First-principles data

We ran r2SCAN on PdPb2Ge2O7 (C2/c) and found that its unit cell volume (48 atoms) is 747.4 Å³.

When TaHfBa2O6 (P4/mmm) is calculated with MACE-MPA-0 (machine-learned potential), the unit cell volume (10 atoms) is 145.3 Å³.

When InMgNaCl6 (P-31c) is calculated with r2SCAN+rVV10, the cell volume is 431.6 Å³ and the number of atoms in the cell is 18.

When high quartz (SiO2) is calculated with r2SCAN, the cell volume V (9 atoms) is 123.0 Å³.

When BaSc4Ru4 (Pmmn) is calculated with r2SCAN, the unit cell volume is 367.0 Å³ and the number of atoms in the cell is 18.

We ran rVV10 on C7H5BrO2 (P2_1) and found that its cell volume V (30 atoms) is 325.4 Å³ and its volume per atom is 10.85 Å³.

When Ba2Sr4N3H3 (C2/m) is calculated with r2SCAN+rVV10, the unit cell volume is 497.3 Å³, the number of formula units Z is 2 and the volume per atom is 20.72 Å³.

We ran PBEsol on CuCa2N2 (C2/m) and found that its cell volume (Z = 4) is 304.6 Å³.

When LiLaCaSSe2 (Cmcm) is calculated with PET-MAD-S 1.6 (machine-learned potential), the unit cell volume is 594.1 Å³ and the number of atoms in the cell is 24.

We ran PBEsol on ReB6 (P-6m2) and found that its volume of the conventional unit cell (Z = 1) is 55.93 Å³.

When Ru5Ge (P-3m1) is calculated with HSE06, the volume of the conventional unit cell is 81.65 Å³ and the number of formula units Z is 1.

We ran r2SCAN+D3(BJ) on BiSeBr (P21/m) and found that its cell volume V (Z = 2) is 194.4 Å³ and its volume per atom is 32.40 Å³.

When ZrHf2Sc9 (Immm) is calculated with HSE06, the unit-cell volume (24 atoms) is 584.7 Å³.

We ran r2SCAN on AlInI3 (P2_1/c) and found that its volume of the unit cell is 831.4 Å³, its number of formula units Z is 4 and its volume per atom is 41.57 Å³.

We ran GFN1-xTB (tight binding) on zinc-blende GaAs and found that its unit cell volume is 193.1 Å³ and its number of formula units Z is 4.

We ran r2SCAN+D3(BJ) on ReSeTe (P6_3mc) and found that its cell volume V (6 atoms) is 140.1 Å³ and its volume per atom is 23.35 Å³.